First-principles data

At the DFT (r2SCAN) level, SrMgSn (space group #194) shows a states at Fermi level with spin-orbit coupling of 0.10 per eV per atom.